Computed values

With PBEsol+DMFT, we obtain for the (001) surface of tetragonal Ir2Ni intermetallic in I4/mmm (film 5.4 angstroms in thickness) a γel of 10.941 mJ/(mol K²).